Computed values

| crystal | method | remark | result |
|---|---|---|---|
| rhombohedral NaInS₂(101̄4) on a tetragonal CuInSe₂(110) substrate | r²SCAN+rVV10 | - | work of separation 0.526 J/m²; shortest distance across 2.30 Å; interface dipole -1.19 eV |
| hexagonal MoS₂(0001) on an orthorhombic MgSiN₂(010) substrate | r²SCAN+rVV10 | - | work of separation 0.377 J/m²; shortest distance across 2.86 Å; interface dipole -0.0173 eV |
| tetragonal Cu₂WS₄(001) on a cubic Rb₃AuO(100) substrate | r²SCAN+rVV10 | - | work of separation 0.66 J/m²; shortest distance across 1.65 Å; interface dipole 3.06 eV |
| La₂SiO₅(1̄01) (X1 oxyorthosilicate type) covered by TiAl(101) | r²SCAN+rVV10 | this method failed its lab check | work of separation 1.33 J/m²; work of adhesion (at most twice the metal's surface energy) 1.33 J/m²; contact angle 110 degrees |
| P63/mmc NiSb(10-10) on C2/c YNbO4(010) | r²SCAN+rVV10 | this method failed a lab check: work of separation | work of separation 0.34 J/m² |
| orthorhombic RuP₂(101) on a hexagonal CuAlO₂(101̄0) substrate, fit 2 | r²SCAN+rVV10 | - | work of separation 1.00 J/m²; shortest distance across 1.88 Å; interface dipole 0.582 eV |
| trigonal GeO₂(101̄1) on a monoclinic ScNbO₄(010) substrate | r²SCAN+rVV10 | - | work of separation 0.87 J/m²; shortest distance across 1.86 Å; interface dipole 1.03 eV |
| hexagonal GdInO₃(101̄0) on a zinc-blende AlSb(100) substrate | r²SCAN+rVV10 | - | work of separation 1.84 J/m²; shortest distance across 1.77 Å; interface dipole -1.91 eV |
| YF₃(001) (β-YF3 type) covered by Ru(0001) | r²SCAN+rVV10 | this method failed a lab check: a work of adhesion's change between two substrates | work of separation 0.82 J/m²; work of adhesion (at most twice the metal's surface energy) 0.82 J/m²; contact angle 138 degrees |
| fcc Co(100) on a tetragonal SnF₄(001) substrate | r²SCAN+rVV10 | this method failed a lab check: work of separation | work of separation 0.717 J/m² |
| orthorhombic MgGeN₂(010) on a cubic ZnS(100) substrate | r²SCAN+rVV10 | - | work of separation 1.62 J/m²; shortest distance across 1.90 Å; interface dipole -0.0960 eV |
| tetragonal AlInP₂(112) [zincblende (110)] on a hexagonal MoSe₂(0001) substrate | r²SCAN+rVV10 | - | work of separation 0.272 J/m²; shortest distance across 3.37 Å; interface dipole 0.0679 eV |
| LaAlO₃(112̄0) (rhombohedral perovskite type) covered by Ag(111) | r²SCAN+rVV10 | this method failed a lab check: a work of adhesion's change between two substrates | work of separation 0.770 J/m²; work of adhesion (at most twice the metal's surface energy) 0.769 J/m²; contact angle 112 degrees |
| cubic GaSb(111)A on a rhombohedral Bi₂Te₂Se(0001) substrate | r²SCAN+rVV10 | - | work of separation 0.423 J/m²; shortest distance across 2.95 Å |
| WC-type MoP(101̄1) on a hexagonal TaB₂(101̄1) substrate, fit 2 | r²SCAN+rVV10 | - | work of separation 4.60 J/m²; shortest distance across 2.34 Å; contact potential 0.197 eV |
| TiSi₂(010) (Cmcm) on a hexagonal TaSi₂(101̄1) substrate | r²SCAN+rVV10 | - | work of separation 3.33 J/m²; shortest distance across 2.36 Å; contact potential -0.379 eV |